We ran r2SCAN on Sr7Al10 [R-3m] and found that its color coordinate L* is 79, its CIE 1976 a* coordinate is 0.00, its CIELAB b* is 3 and its CIELAB chroma C* is 3.